DFT results

At the LDA level, FeLaS3 (space group Pm-3m, No. 221) (remark: another spin order may be lower) shows a magnetic moment per formula unit of 2.60 μB.
At the r²SCAN level, Ga2InTi6 (space group P4_2/mnm, No. 136) shows a net moment per formula unit of 0.00 μB.
At the PBEsol+U+SOC level, CsGdTe4 (space group P4/nbm, No. 125) (remark: other calculations of this phase find no net moment) shows a magnetic moment of 7.00 μB/formula unit.
According to LDA (VWN), CaO6RuSr2 (space group Fm-3m, No. 225) (remark: not the ground state) has a total spin moment of 1.14 μB/formula unit.
At the r²SCAN level, RuTa3 (space group Fm-3m, No. 225) shows a magnetic moment of 0.00 μB per formula unit.
At the PBE level, Sc4TiNi2Si (space group Ima2) shows a net moment of 0.00 μB per formula unit.
At the PBE+U level, IrNiO4 (space group Cmmm, No. 65) (remark: other calculations of this phase find no net moment) shows a total magnetic moment of 1.54 μB per formula unit.
At the TPSS level, wurtzite MnO (remark: not the ground state) shows a total spin moment of 5.00 μB per formula unit.
According to r²SCAN+U, AcO6PuTl2 (space group C2/m, No. 12) has a magnetic moment of 0.00 μB per formula unit.
At the r²SCAN+rVV10 level, GaInTe2 (space group Pnma, No. 62) shows a net magnetic moment of 0.00 μB/formula unit.
According to PBE, NiPt6Si (space group P4/mmm, No. 123) has a magnetic moment of 0.00 μB/formula unit.
According to r²SCAN, CuIn6Rb (space group P4/mmm, No. 123) has a net magnetic moment of 0.00 μB per formula unit.
According to HISS, Fe2CoPt3 (space group P2/m) (remark: another spin order may be lower) has a net magnetic moment of 10.00 μB per formula unit.
At the r²SCAN level, Ir6MnRu (space group P4/mmm, No. 123) shows a total magnetic moment of 0.00 μB per formula unit.
At the r²SCAN level, IrSbY (space group Pnma, No. 62) shows a total magnetic moment per formula unit of 0.00 μB.
At the PBE level, Au2Ba (space group Fd-3m, No. 227) shows a magnetic moment of 0.00 μB/formula unit.
According to r²SCAN, CoIrPd8 (space group Cmmm) has a magnetic moment of 4.82 μB/formula unit.
At the r²SCAN level, W4Zn3 (space group Cm, No. 8) shows a magnetic moment of 0.00 μB per formula unit.
According to r²SCAN, T2-MgAl2C2 (space group P-3m1) has a magnetic moment of 0.00 μB/formula unit.
At the r²SCAN+rVV10 level, LiS2Sb (space group Cc, No. 9) shows a total magnetic moment per formula unit of 0.00 μB.
At the r²SCAN level, Co8H (space group P-3m1, No. 164) shows a total spin moment of 14.35 μB per formula unit.
According to r²SCAN+rVV10, As2Ti5 (space group P2_1/m, No. 11) has a magnetic moment of 0.00 μB/formula unit.
According to PBE, AsBaBeH (space group P3m1, No. 156) has a net moment of 0.00 μB per formula unit.
According to r²SCAN, CdNiO2 (space group P3m1, No. 156) (remark: another spin order may be lower) has a total magnetic moment per formula unit of 2.04 μB.